Simulation summary

| formula | space group | theory | remark | ⟨γ⟩_Wulff [J m⁻²] | fractional area of the dominant set of symmetry-equivalent faces on the Wulff polyhedron [%] | ECS flatness | elongation of the equilibrium crystal habit | sphericity of the Wulff shape | ΔEf (5 nm particle) [eV/atom] |
|---|---|---|---|---|---|---|---|---|---|
| LaTa3O9 | P21/m | DFT-r2SCAN | - | 1.05 | 28 | 1.32 | 1.07 | 0.88 | -3.197 |
| LiRuO3 | C2/c, #15 | DFT-r2SCAN | - | 0.54 | 59 | 3.62 | 1.03 | 0.71 | -1.393 |
| V3Sb4 | C2/m, #12 | DFT-r2SCAN | with most of the surface rearranged | 0.83 | 21 | 1.15 | 1.02 | 0.94 | 0.007 |
| Ta3Al3C | Fd-3m, #227 | DFT-r2SCAN | - | 2.19 | 44 | 1 | 1 | 0.96 | -0.215 |